DFT results

* AsBPSb (Pmm2): PBEsol lowest optical phonon at the zone centre (negative if imaginary) 79.94 cm⁻¹
* AgO₆TeV (P-31c): r²SCAN+U shear modulus 28 GPa, Young's modulus 75 GPa
* Ruddlesden-Popper Al₂Gd₂O₇Sr: r²SCAN and HSE06 highest polar longitudinal frequency 786 cm-1
* Fe₆In₆Sc (Immm): r2SCAN field gradient Vzz (Sc) -0.63 ×10²¹ V/m², field gradient's asymmetry (Sc) 0.73, quadrupole coupling size (Sc) 3.36 MHz, highest NQR line (Sc) 0.678 MHz